First-principles data

Q: What does r2SCAN give for Sc3CoIn in #194?
A: The unit cell volume is 209.9 Å³, the number of atoms in the cell is 10 and the volume per atom is 20.99 Å³.

Task: estimate the HSE06 result for PbLaO2I in #63.
Answer: volume of the conventional unit cell 476.0 Å³ and number of atoms in the cell 20